DFT results

According to an estimate of the branch point (r²SCAN+rVV10), Cd9O2S7 [P-4m2] has a charge neutrality level above the VBM of 1.47 eV.
At the an estimate of the branch point (r²SCAN+rVV10) level, Tl2Ga4O9 [P63/mcm] shows a charge neutrality level above the VBM of 2.25 eV.